r²SCAN run on BaLa2IrO6(O2) (P2/m), at 600 K finished: frequency below which heat is carried (50%) = 60 cm-1, frequency below which heat is carried (90%) = 320 cm-1
r2SCAN+rVV10 run on orthorhombic ordered Hg₀.₅Zn₀.₅Te (Pmn2₁), at 300 K finished: frequency below which heat is carried (50%) = 18 cm-1, frequency below which heat is carried (90%) = 76 cm-1
r²SCAN run on InB4O7 (Pmn21), at 300 K finished: frequency below which heat is carried (50%) = 226 cm-1, frequency below which heat is carried (90%) = 540 cm-1
r²SCAN run on Ag2ZnGeSe4 (I-4), at 300 K finished: frequency below which heat is carried (50%) = 32 cm-1, frequency below which heat is carried (90%) = 95 cm-1
r²SCAN run on antifluorite Li₂Te (Fm3̄m), at 300 K finished: frequency below which heat is carried (50%) = 56 cm-1, frequency below which heat is carried (90%) = 89 cm-1
r²SCAN run on SrRu3O9 (P21/m), at 600 K finished: frequency below which heat is carried (50%) = 72 cm-1, frequency below which heat is carried (90%) = 202 cm-1
r²SCAN run on BaPtGeO6 (P312), at 300 K finished: frequency below which heat is carried (50%) = 56 cm-1, frequency below which heat is carried (90%) = 151 cm-1
r²SCAN run on tetragonal Zn₂GeSe₄ (I4̄2m), at 300 K finished: frequency below which heat is carried (50%) = 39 cm-1, frequency below which heat is carried (90%) = 70 cm-1
r²SCAN run on SrCuCrS3 (P21/m), at 300 K finished: frequency below which heat is carried (50%) = 46 cm-1, frequency below which heat is carried (90%) = 165 cm-1
r2SCAN+rVV10 run on monoclinic Mn(SeO₄)₂ (C2/m), at 300 K finished: frequency below which heat is carried (90%) = 422 cm-1
r²SCAN run on cubic ZnBe₃Te₄ (P4̄3m), at 300 K finished: frequency below which heat is carried (50%) = 52 cm-1, frequency below which heat is carried (90%) = 108 cm-1
r2SCAN+rVV10 run on monoclinic MgSnAsP (Cc), at 300 K finished: frequency below which heat is carried (50%) = 39 cm-1, frequency below which heat is carried (90%) = 93 cm-1
r2SCAN+U+rVV10 run on orthorhombic FeOCl (Pmmn), at 600 K finished: frequency below which heat is carried (50%) = 58 cm-1, frequency below which heat is carried (90%) = 285 cm-1
r2SCAN+rVV10 run on tetragonal Li₂BeSiTe₄ (I4̄), at 300 K finished: frequency below which heat is carried (50%) = 33 cm-1, frequency below which heat is carried (90%) = 85 cm-1
r2SCAN+rVV10 run on orthorhombic GeS₂, at 300 K finished: frequency below which heat is carried (50%) = 31 cm-1, frequency below which heat is carried (90%) = 189 cm-1
r2SCAN+rVV10 run on Ag2InGaTe4 (I-4), at 300 K finished: frequency below which heat is carried (50%) = 18 cm-1, frequency below which heat is carried (90%) = 63 cm-1
r²SCAN run on monoclinic BaSrCuO₃ (C2/m), at 600 K finished: frequency below which heat is carried (50%) = 56 cm-1, frequency below which heat is carried (90%) = 218 cm-1
r2SCAN+U run on orthorhombic SmMnO₃ (Pnma), at 300 K finished: frequency below which heat is carried (50%) = 66 cm-1, frequency below which heat is carried (90%) = 292 cm-1
r²SCAN run on tetragonal VPt (P4/mmm), at 600 K finished: frequency below which heat is carried (50%) = 103 cm-1, frequency below which heat is carried (90%) = 188 cm-1
r²SCAN run on perovskite KZnF₃ (Pm3̄m), at 300 K finished: frequency below which heat is carried (50%) = 95 cm-1, frequency below which heat is carried (90%) = 244 cm-1
r2SCAN+rVV10 run on Ag2Ga2Te3Se (C2), at 300 K finished: frequency below which heat is carried (50%) = 26 cm-1, frequency below which heat is carried (90%) = 81 cm-1
r²SCAN run on trigonal MgRuIrO₆ (P3̄1c), at 300 K finished: frequency below which heat is carried (50%) = 69 cm-1, frequency below which heat is carried (90%) = 153 cm-1
r2SCAN+U run on monoclinic Co₂TeO₃ (C2/c), at 300 K finished: frequency below which heat is carried (50%) = 42 cm-1, frequency below which heat is carried (90%) = 131 cm-1
r2SCAN+U run on InMoO4 (C2/c), at 600 K finished: frequency below which heat is carried (50%) = 72 cm-1, frequency below which heat is carried (90%) = 398 cm-1
r²SCAN run on trigonal MgZrTeO₆ (P3̄1c), at 600 K finished: frequency below which heat is carried (50%) = 82 cm-1, frequency below which heat is carried (90%) = 335 cm-1
r²SCAN run on monoclinic SbB₃O₆ (C2), at 600 K finished: frequency below which heat is carried (90%) = 635 cm-1
r2SCAN+rVV10 run on hexagonal GeSe, at 600 K finished: frequency below which heat is carried (50%) = 51 cm-1, frequency below which heat is carried (90%) = 102 cm-1
r²SCAN run on rhombohedral ZnAlPSe (R3m), at 300 K finished: frequency below which heat is carried (50%) = 58 cm-1, frequency below which heat is carried (90%) = 166 cm-1
r²SCAN run on orthorhombic BaSn₂O₃ (Cmcm), at 300 K finished: frequency below which heat is carried (50%) = 46 cm-1, frequency below which heat is carried (90%) = 412 cm-1
r²SCAN run on monoclinic GeSi₂S₆ (C2/c), at 300 K finished: frequency below which heat is carried (50%) = 41 cm-1, frequency below which heat is carried (90%) = 134 cm-1
r2SCAN+rVV10 run on orthorhombic La₂ZrSe₅ (Pnma), at 300 K finished: frequency below which heat is carried (50%) = 42 cm-1, frequency below which heat is carried (90%) = 117 cm-1
r2SCAN+rVV10 run on CdI2-type PtO₂, at 600 K finished: frequency below which heat is carried (50%) = 143 cm-1, frequency below which heat is carried (90%) = 217 cm-1